DFT results

At the r2SCAN level, cubic HfOs2Ta (Fm-3m, #225) shows a magnetic moment per formula unit of 0.00 μB.
At the vdW-DF-cx level, rhombohedral MoN2Re2 (R-3m, #166) shows a magnetic moment per formula unit of 0.00 μB.
According to r2SCAN, tetragonal In2PoPt8 (P4/mmm, #123) has a magnetic moment per formula unit of 0.00 μB.
At the r2SCAN level, cubic Cs3O3Sb (P2_13, #198) shows a magnetic moment per formula unit of 0.00 μB.
At the r2SCAN+D3 level, A15 Cr3Ga (Pm-3n) (remark: in its own antiferromagnetic order) shows a magnetic moment per formula unit of 0.00 μB.
According to rev-vdW-DF2, α-KO8W2Yb has a magnetic moment per formula unit of 1.00 μB.
At the HSE06+D3 level, monoclinic LaPSe4 (P2_1/m, #11) shows a magnetic moment per formula unit of 0.00 μB.
At the r2SCAN level, rhombohedral CoF6LiPd (R3, #146) shows a magnetic moment per formula unit of 2.00 μB.